Tl3Mn2CrSe6 (C2/m); DFT (r2SCAN); plasma frequency: 2.29 eV; rms Fermi velocity: 3.53 ×10⁵ m/s; resistivity times mean free path: 36.7 ×10⁻¹⁶ Ω m²; lowest plasma frequency: 1.81 eV; highest plasma frequency: 2.85 eV; resistivity times mean free path along best axis: 25.3 ×10⁻¹⁶ Ω m²
RbPbIO6 (P6322), (0001) surface, ending in half a plane of Rb over 3 O, from the bulk band edges; hybrid DFT (HSE06); surface electron affinity: 3.11 eV
Zn2RuCl8 (P-1); r²SCAN+rVV10; hole mass (at 17° from [1−11]): 1.6 m_e; hole mass (at 7° from [11−1]): 7.9 m_e
C24H26N6O4 (P-1); r²SCAN+rVV10; mean Bader charge (C): 0.41 e; mean Bader charge (H): 0.11 e; mean Bader charge (O): -1.26 e; mean Bader charge (N): -1.29 e